revTPSS run on NaV2O4 (C2/c) finished: unit-cell volume (Z = 4) = 328.2 Å³
GGA-PBEsol run on modified spinel dimagnesium silicate finished: unit-cell volume (Z = 8) = 539.6 Å³
rSCAN run on simple hexagonal elemental silicon finished: unit-cell volume (1 atom) = 14.94 Å³
r²SCANh run on triclinic PbTe8Se7O32 (P1) finished: unit-cell volume (48 atoms) = 773.8 Å³